First-principles data

At the r2SCAN+U+rVV10 level, MnTl2NaBr5 (space group Cmc21, No. 36) shows a magnitude of the spin contribution to the manganese magnetic moment in the presence of SOC of 4.58 Bohr magnetons.

According to r2SCAN+rVV10, KS2O3 (space group Cc) has a depth of the in-gap state of the self-trapped hole of 2.04 eV and a self-trapping energy of the hole polaron of 0.93 eV.